DFT results

When NiZnGa2 [Cmcm] is calculated with r2SCAN, the avg. Bader vol. (Ni) is 13.5 Å³, the avg. Bader vol. (Zn) is 13.4 Å³ and the avg. Bader vol. (Ga) is 14.6 Å³.
We ran r²SCAN+U on BaCuV2O7 [No. 62] and found that its avg. Bader vol. (Ba) is 22.9 Å³, its avg. Bader vol. (Cu) is 10.2 Å³, its avg. Bader vol. (V) is 7.6 Å³ and its avg. Bader vol. (O) is 15.3 Å³.